Within r²SCAN+SOC, GaBNSb in Pmc2₁ is found to have a unit cell volume (8 atoms) of 137.9 Å³.
KCaTi2O6 in P4/mmm was studied in PBEsol, where its unit cell volume (10 atoms) equals 116.6 Å³ and its volume per atom equals 11.66 Å³.
the yttrium tungsten oxide Y₆WO₁₂ in R-3 was studied in r2SCAN, where its unit cell volume (hexagonal axes) equals 769.5 Å³ and its number of atoms in the cell equals 57.
Zn2HgTe3 in I212121 was studied in r2SCAN, where its unit cell volume (24 atoms) equals 665.3 Å³ and its volume per atom equals 27.72 Å³.
Within PET-MAD-S 1.6 (machine-learned potential), ordered InP₀.₇₅As₀.₂₅ in P3m1 is found to have a unit cell volume (8 atoms) of 211.1 Å³ and a volume per atom of 26.38 Å³.
VOF₂ in Cc was studied in r2SCAN, where its unit cell volume equals 201.1 Å³ and its number of formula units Z equals 4.
Within PBE, CaFeH3 in Pm-3m is found to have a unit cell volume of 44.01 Å³ and a number of atoms in the cell of 5.
Within PBEsol, intermetallic Eu₂Pd₂Al in Fdd2 is found to have a unit cell volume of 876.2 Å³, a number of atoms in the cell of 40 and a volume per atom of 21.91 Å³.
B2 MnPd in Pm-3m was studied in SevenNet-l3i5 (machine-learned potential) (remark: not the ground state), where its unit cell volume (2 atoms) equals 30.59 Å³.
Within r2SCAN, intermetallic Mg₂AgAu₄Pb in P6₃/mmc is found to have a unit cell volume of 313.9 Å³ and a number of atoms in the cell of 16.
CsNaH₂O₂ in Pm was studied in PBE, where its unit cell volume equals 118.8 Å³ and its number of formula units Z equals 1.
Within PBE, NbCo4Ni3Si4 in Pm is found to have a unit cell volume (12 atoms) of 139.7 Å³.
Within PBE, the holmium nickel antimonide HoNi₂Sb₂ in P4/nmm is found to have a unit cell volume of 193.8 Å³ and a number of atoms in the cell of 10.
Within PBEsol, CrMnNi6 in P4/mmm is found to have a unit cell volume of 85.41 Å³, a number of formula units Z of 1 and a volume per atom of 10.68 Å³.
Within rev-vdW-DF2, PtBr2 in Pnnm is found to have a unit cell volume of 160.0 Å³ and a number of formula units Z of 2.
Within PBEsol, ordered AlAs₀.₇₅Sb₀.₂₅ in P-4m2 is found to have a unit cell volume (8 atoms) of 194.9 Å³ and a volume per atom of 24.36 Å³.
the potassium tin iridium sulfide KSn₂IrS₆ in P6₃/mcm was studied in r2SCAN, where its unit cell volume (Z = 2) equals 549.6 Å³.
fcc Co was studied in PBE, where its unit cell volume (4 atoms) equals 43.51 Å³ and its volume per atom equals 10.88 Å³.
Within MS2, CaCl2-type CaBr₂ is found to have a unit cell volume (Z = 2) of 198.8 Å³.
columbite-type CdTa₂O₆ was studied in r²SCAN+rVV10, where its unit cell volume (36 atoms) equals 443.5 Å³ and its volume per atom equals 12.32 Å³.
body-centered cubic Mo was studied in PBE, where its unit cell volume equals 31.71 Å³ and its number of atoms in the cell equals 2.
Within r²SCAN+U+rVV10, the rubidium cerium copper chloride Rb₂CeCuCl₈ in P-1 is found to have a unit cell volume (12 atoms) of 363.0 Å³.
NiSi₃₅C₃₆ in P3m1 was studied in r2SCAN, where its unit cell volume equals 745.9 Å³ and its number of formula units Z equals 1.
Within r²SCAN+rVV10, the calcium indium telluride CaIn₂Te₄ in I422 is found to have a unit cell volume (Z = 2) of 471.7 Å³.
Within r2SCAN, HfFe4Au in F-43m is found to have a unit cell volume (24 atoms) of 334.9 Å³ and a volume per atom of 13.95 Å³.
Na₃VB₆O₁₃ in P2₁2₁2₁ was studied in AM05, where its unit cell volume equals 1021 Å³, its number of formula units Z equals 4 and its volume per atom equals 11.10 Å³.
Within HSE06, intermetallic Ca₂PtPd in Fm-3m is found to have a unit cell volume (Z = 4) of 344.3 Å³ and a volume per atom of 21.52 Å³.
RbAsO₂ in Pbcm was studied in PBE, where its unit cell volume (Z = 4) equals 346.9 Å³.
the cadmium copper sulfide CdCu₄S₅ in I-4 was studied in PBEsol, where its unit cell volume equals 366.0 Å³ and its number of formula units Z equals 2.
the yttrium platinum germanide YPtGe in F-43m was studied in PBEsol, where its unit cell volume equals 258.3 Å³ and its number of atoms in the cell equals 12.
Within r2SCAN, the potassium barium iron selenide KBa₂FeSe₄ in I-42m is found to have a unit cell volume of 483.5 Å³ and a number of atoms in the cell of 16.
C₃Si₇ in Imm2 was studied in PBE, where its unit cell volume equals 274.7 Å³ and its number of atoms in the cell equals 20.